Computed values

With GGA-PBEsol, we obtain for CaPd3Si2 in P6/mmm a cell volume per atom of 16.7 Å3/atom.
Calculations on Bi4Ag3MgBa2 in P-4m2 with r²SCAN+rVV10 yield a cell volume per atom of 29.4 Å3/atom.
With PET-OMat-S (machine-learned potential), we obtain for CoRh2Nb in Ama2 a cell volume per atom of 14.0 Å3/atom.
With r2SCAN meta-GGA, we obtain for Ca8In3 in P-1 a cell volume per atom of 33.4 Å3/atom.
With GGA-PBEsol, we obtain for In4Al3P4Sb3 in R3m a cell volume per atom of 26.9 Å3/atom.
With r²SCAN+rVV10, we obtain for CH2O2·HF in Pnma a cell volume per atom of 8.8 Å3/atom.
Calculations on Zn6S5Te in Cm (-1% uniaxial strain along [010]) with Stillinger-Weber (force field) yield a cell volume per atom of 21.4 Å3/atom.
Calculations on Cu4Si2TeSe5 in Cm with GGA-PBEsol yield a cell volume per atom of 21.1 Å3/atom.